Crystal & Method & Remark & Lattice vibrational entropy at 300 K [k_B per atom] & Phonon zero-point energy [meV/atom] \\
\hline
glassy Ga$_{0.32}$Sn$_{0.3}$Zn$_{0.21}$Zr$_{0.17}$O$_{1.63}$ & r²SCAN+rVV10 & a learned potential made the glass & 2.41 & 67.4 \\
amorphous Fe68Ta16P9Cu7 & r2SCAN & a learned potential made the glass; some cells are partly ordered & 3.76 & 35.4 \\